DFT results

At the DFT-r2SCAN level, Ag₃SeF₂ (#71) shows a G of 9.0 GPa, a Young's modulus of elasticity of 25.8 GPa, a Poisson's ratio of 0.44, a density of 7.28 g/cm^3, a bulk modulus −V(∂P/∂V) of 70.5 GPa and a universal elastic anisotropy index of 4.9.
At the DFT-r2SCAN level, Ta₅Rh (#65) shows an imaginary part of the interband dielectric function at 3 eV of 16 and an imaginary part of the interband dielectric function at 5 eV of 13.
At the HSE06 + spin-orbit coupling level, p-type transport in TaNiB₂ (#62) shows a largest ratio of power factor to scattering time at 300 K of 0.69 ×10¹⁰ W/(m K² s), a largest ratio of power factor to scattering time at 600 K of 2.8 ×10¹⁰ W/(m K² s) and a largest ratio of power factor to scattering time at 900 K of 4.3 ×10¹⁰ W/(m K² s).
At the DFT-r2SCAN level, vacancy-ordered double perovskite Cs₂ZrBr₆ shows a volume per atom of 37 Å3/atom.